First-principles data

O2 Te1 (C2/c, No. 15), electrons in the conduction band by HSE06 + SOC → Seebeck coefficient S at T = 900 K and doping concentration 1e+18 cm⁻³ -648 μV/K, Seebeck coefficient S at T = 900 K and doping concentration 1e+19 cm⁻³ -451 μV/K, Seebeck coefficient S at T = 900 K and doping concentration 1e+20 cm⁻³ -261 μV/K, Seebeck coefficient S at T = 900 K and doping concentration 1e+21 cm⁻³ -117 μV/K
Zr3PtS (Cmcm) by r2SCAN meta-GGA → elastic stiffness C11 201 GPa, elastic stiffness C12 121 GPa, elastic stiffness C13 107 GPa, elastic stiffness C22 174 GPa, elastic stiffness C23 102 GPa, elastic stiffness C33 246 GPa